Simulation summary

vdW-DF-C09 predicts that Ru₂CoNi₂Si₁₀ (space group R3m) has a calculated band gap of 0.00 eV.
DFT-PBE gives LaNiPt₄ (space group P6̄m2) a volume of 18.2 Å³/atom.
DFT-PBEsol gives NbRu₂Al (space group P4/mmm) (remark: without LO-TO splitting) a top optical phonon of 374 cm-1.
hybrid DFT (HSE06) gives Tl₄Ca₃O₉ (space group C2/m) a calculated band gap of 1.69 eV.